First-principles data

PET-MAD-S 1.6 (machine-learned potential) run on O5RuW (Amm2) (remark: without LO-TO splitting) finished: highest zone-center phonon frequency = 877 cm-1